First-principles data

tetragonal AgCd2InS4 (space group I-42m), electrons in the conduction band; PBEsol on HSE06 bands; carrier drift mobility in the a direction at 300 K: 530 cm² V⁻¹ s⁻¹; c-axis drift mobility (300 K): 540 cm² V⁻¹ s⁻¹